{"formula": "CrFeRu2", "sg": "P4/mmm, no. 123", "xc": "r2SCAN", "distance to the convex hull [meV per atom]": 99, "atomization energy per atom [eV atom⁻¹]": 5.09, "Fermi-level density of states [per eV per atom]": 0.92, "unrenormalized Sommerfeld coefficient γ0 [mJ/(mol K²)]": 8.68, "ρ [g/cc]": 9.88}
{"formula": "Nb5N6", "sg": "P63/mcm, no. 193", "xc": "r2SCAN", "lattice vibrational entropy at 50 K [J/(mol K)]": 7, "lattice vibrational entropy at 100 K [J/(mol K)]": 36, "lattice vibrational entropy at 200 K [J/(mol K)]": 111, "lattice vibrational entropy at 298 K [J/(mol K)]": 182, "lattice vibrational entropy at 600 K [J/(mol K)]": 343, "lattice vibrational entropy at 1000 K [J/(mol K)]": 476}
{"formula": "MnFeZn2", "sg": "Cmmm", "xc": "r2SCAN", "distance to the convex hull [meV per atom]": 37, "atomization energy per atom [eV atom⁻¹]": 2.75, "Fermi-level density of states [per eV per atom]": 0.54, "unrenormalized Sommerfeld coefficient γ0 [mJ/(mol K²)]": 5.12, "ρ [g/cc]": 7.67}
{"formula": "NbTe2", "sg": "P63/mmc, no. 194", "case": "2D sheet, 3 layers", "xc": "PBEsol+DMFT", "electronic specific heat coefficient Cel/T [mJ/(mol K²)]": 5.634}